Simulation summary

Calculations on hexagonal Ni8Ge3Si (P-6m2, No. 187) with GGA-PBEsol yield a unit cell volume of 135.2 Å³, a number of formula units Z of 1 and a volume per atom of 11.26 Å³.

Calculations on Cs2BaTiSe5 (P212121) with rev-vdW-DF2 yield a unit cell volume (36 atoms) of 1139 Å³.